DFT results

Mo2VN3 (P-6m2); r2SCAN; enthalpy of formation -0.8 eV/atom
Cu2BeS2 (I4/mmm); r2SCAN; enthalpy of formation 0.2 eV/atom
Mo2WSi6 (C222); LDA (remark: doubtful: it includes the strain energy of another functional's geometry); enthalpy of formation -0.5 eV/atom
NbNBr2 (Imm2); r²SCAN+D4; enthalpy of formation -0.8 eV/atom
SnMgLi2S4 (P21/c); r2SCAN; enthalpy of formation -1.2 eV/atom
BeFe2SO4F4 (Amm2); r²SCAN+U; enthalpy of formation -2.3 eV/atom
ThNi2 (P6/mmm); r2SCAN; enthalpy of formation -0.4 eV/atom
Cs2Cr3ThO12 (R32); PBEsol; enthalpy of formation -2.2 eV/atom
KBiFe2O5 (P4/mmm); r²SCAN+U; enthalpy of formation -1.6 eV/atom
NaMoS2 (P-1); r2SCAN; enthalpy of formation -1.1 eV/atom
InPt2Se3 (R-3m); r2SCAN; enthalpy of formation -0.5 eV/atom
CdNa4O3 (Imm2); r2SCAN; enthalpy of formation -1.3 eV/atom
Rb2Li3GaO4 (Ibam); r2SCAN; enthalpy of formation -1.9 eV/atom
CV2 (P-3m1); LDA; enthalpy of formation -0.5 eV/atom; vs experimental value: CV2 (phase not stated): formation enthalpy -146 kJ/mol (298 K)
TaW3 (Cmmm); LAK; enthalpy of formation 0.0 eV/atom
HfMgS2 (P63/mmc); r2SCAN; enthalpy of formation -1.6 eV/atom